formula & space group & case & method & remark & result \\
\hline
stibnite Sb2S3 & Pnma & interstitial S & r2SCAN+rVV10 with HSE06 band edges & further charges may be stable & ZPL energy for hole capture by the +1 charge state 0.95 eV; Franck–Condon shift for hole capture at charge +1 0.70 eV \\
BiSnSbO6 & P-31c & Al on Sn's site & r2SCAN with HSE06 band edges & further charges may be stable & zero-phonon line for electron capture in charge state 0 3.23 eV; lattice relaxation energy for electron capture by the 0 charge state 1.21 eV; average vibrational quantum for electron capture by a centre of charge 0 53 meV; lower bound to the Huang-Rhys S factor for electron capture at a centre in charge state 0 22.8; classical barrier for nonradiative electron capture in the 0 charge state 0.83 eV; photoluminescence peak energy for radiative recombination of a conduction-band electron with the defect in charge state 0 2.01 eV \\
BaSiN2 & Cmce & C on N's site, site 8e at 0.25 0.4 0.25 & r2SCAN with HSE06 band edges & - & zero-phonon line for electron capture in charge state 0 2.57 eV; lattice relaxation energy for electron capture by the 0 charge state 0.65 eV; average vibrational quantum for electron capture by a centre of charge 0 71 meV; lower bound to the Huang-Rhys S factor for electron capture at a centre in charge state 0 9.1; photoluminescence peak energy for radiative recombination of a conduction-band electron with the defect in charge state 0 1.92 eV \\
RbBiCr$_4$O$_{14}$ & P2$_1$/c & $\mathrm{P_{Cr}}$, on the 4e position, fractional coordinates 0.23, 0.05, 0.63 & r2SCAN with HSE06 band edges & - & zero-phonon line for electron capture in charge state 0 2.11 eV; average vibrational quantum for electron capture by a centre of charge 0 69 meV; emission FWHM at 300 K for electron capture in charge state 0 0.61 eV \\
calcium closo-dodecaborate (CaB$_{12}$H$_{12}$) & C2/c & $\mathrm{Vac_{H}}$, 8f lattice site located at 0.23, 0.46, 0.4 & r2SCAN with HSE06 band edges & further charges may be stable & zero-phonon line for electron capture in charge state +1 3.77 eV; lattice relaxation energy for electron capture by the +1 charge state 0.91 eV; average vibrational quantum for electron capture by a centre of charge +1 87 meV; classical barrier for nonradiative electron capture in the +1 charge state 2.25 eV; photoluminescence peak energy for radiative recombination of a conduction-band electron with the defect in charge state +1 2.86 eV; emission FWHM at 300 K for electron capture in charge state +1 0.69 eV \\
GaSe$_2$ & P1 & $\mathrm{I_{Se}}$, Wyck. 1a, frac. coords. 0.4 0.49 0.43 & r2SCAN+rVV10 with HSE06 band edges & - & zero-phonon line for electron capture in charge state +1 0.98 eV; lattice relaxation energy for electron capture by the +1 charge state 0.48 eV; average vibrational quantum for electron capture by a centre of charge +1 21 meV; lower bound to the Huang-Rhys S factor for electron capture at a centre in charge state +1 22.9; classical barrier for nonradiative electron capture in the +1 charge state 0.13 eV; photoluminescence peak energy for radiative recombination of a conduction-band electron with the defect in charge state +1 0.50 eV \\
Na$_3$SbO$_3$ & I-43m & $\mathrm{Vac_{O}}$ & r2SCAN with HSE06 band edges & further charges may be stable & zero-phonon line for electron capture in charge state +1 2.24 eV; lattice relaxation energy for electron capture by the +1 charge state 0.54 eV; average vibrational quantum for electron capture by a centre of charge +1 53 meV; lower bound to the Huang-Rhys S factor for electron capture at a centre in charge state +1 10.2; classical barrier for nonradiative electron capture in the +1 charge state 1.36 eV; photoluminescence peak energy for radiative recombination of a conduction-band electron with the defect in charge state +1 1.71 eV \\
MgGeTeO6 & P-31c & Co on Mg's site & r2SCAN with HSE06 band edges & - & zero-phonon line for electron capture in charge state +1 3.06 eV; lattice relaxation energy for electron capture by the +1 charge state 0.66 eV; average vibrational quantum for electron capture by a centre of charge +1 77 meV; lower bound to the Huang-Rhys S factor for electron capture at a centre in charge state +1 8.6; photoluminescence peak energy for radiative recombination of a conduction-band electron with the defect in charge state +1 2.39 eV \\
InAl2As3 & Cc & Al vacancy, site 4a at 0.0 0.25 0.5 & r2SCAN+rVV10 with HSE06 band edges & further charges may be stable & zero-phonon line for electron capture in charge state -2 1.04 eV; lattice relaxation energy for electron capture by the -2 charge state 0.13 eV; average vibrational quantum for electron capture by a centre of charge -2 28 meV; lower bound to the Huang-Rhys S factor for electron capture at a centre in charge state -2 4.7; classical barrier for nonradiative electron capture in the -2 charge state 1.56 eV; photoluminescence peak energy for radiative recombination of a conduction-band electron with the defect in charge state -2 0.91 eV \\
cesium scandium double molybdate (CsScMo$_2$O$_8$) & P-3m1 & $\mathrm{Vac_{O}}$, 6i position, fractional coordinates 0.17, 0.83, 0.35 & r2SCAN with HSE06 band edges & further charges may be stable & ZPL energy for hole capture by the +1 charge state 2.90 eV; Franck–Condon shift for hole capture at charge +1 1.05 eV; avg. phonon energy (h⁺ capture at q = +1) 79 meV; ΔE$_b$ (classical, nonradiative hole capture, q = +1) 0.81 eV; peak emission energy E$_{em}$ for hole capture at charge +1 (if radiative) 1.85 eV; 300 K emission peak width (FWHM) for capture of a VBM hole by the +1 charge state 0.71 eV \\
zinc telluride (ZnTe) & - & $\mathrm{O_{Te}}$ & HSE06 & - & ZPL energy for hole capture by the -1 charge state 1.92 eV; Franck–Condon shift for hole capture at charge -1 0.18 eV; avg. phonon energy (h⁺ capture at q = -1) 20 meV; ΔE$_b$ (classical, nonradiative hole capture, q = -1) 4.12 eV; peak emission energy E$_{em}$ for hole capture at charge -1 (if radiative) 1.73 eV; 300 K emission peak width (FWHM) for capture of a VBM hole by the -1 charge state 0.23 eV \\
SrCa$_3$Ge$_2$ & Pmc2$_1$ & $\mathrm{B_{Ge}}$, Wyck. 2a, frac. coords. 0 0.36 0.76 & r2SCAN with HSE06 band edges & - & ZPL energy for hole capture by the -1 charge state 0.49 eV; Franck–Condon shift for hole capture at charge -1 0.17 eV; avg. phonon energy (h⁺ capture at q = -1) 21 meV; lower bound on the electron–phonon coupling strength (Huang–Rhys S) for hole capture at defect charge -1 8.0; ΔE$_b$ (classical, nonradiative hole capture, q = -1) 0.15 eV; peak emission energy E$_{em}$ for hole capture at charge -1 (if radiative) 0.32 eV \\